Simulation summary

## δ-SnAu, Sn 3d core level, reference: white tin, in space group 141
DFT (r2SCAN) results
XPS binding energy referenced to EF: 485.21 eV
ΔBE: 0.31 eV
initial-state contribution to the core-level shift: 0.21 eV
relaxation contribution to the binding energy shift: 0.09 eV

## nickel (Ni) [Fm-3m, no. 225], Ni 2p core level, reference: NiAl, in space group 221
DFT (r2SCAN) results
XPS binding energy referenced to EF: 852.20 eV
ΔBE: -0.60 eV
initial-state contribution to the core-level shift: 0.21 eV
relaxation contribution to the binding energy shift: -0.81 eV

## Cu3Au-type Ir3Ta, Ta 4f core level, reference: tantalum, in space group 229
DFT (r2SCAN) results
XPS binding energy referenced to EF: 23.49 eV
ΔBE: 1.89 eV
initial-state contribution to the core-level shift: 1.62 eV
relaxation contribution to the binding energy shift: 0.28 eV

## ZrAl3-type Pd3In [I4/mmm], Pd 3d core level, reference: palladium, in space group 225
DFT (r2SCAN) results
XPS binding energy referenced to EF: 335.59 eV
ΔBE: 0.51 eV
initial-state contribution to the core-level shift: -0.14 eV
relaxation contribution to the binding energy shift: 0.64 eV

## AlTi4N3 [P63/mmc], N 1s core level, reference: TiN, in space group 225
DFT (r2SCAN) results
XPS binding energy referenced to EF: 397.41 eV
ΔBE: 0.24 eV
initial-state contribution to the core-level shift: 0.10 eV
relaxation contribution to the binding energy shift: 0.14 eV

## Ca3Cu8Sn4 [P63mc], Sn 3d core level, reference: white tin, in space group 141
DFT (r2SCAN) results
XPS binding energy referenced to EF: 484.59 eV
ΔBE: -0.31 eV
initial-state contribution to the core-level shift: -0.41 eV
relaxation contribution to the binding energy shift: 0.10 eV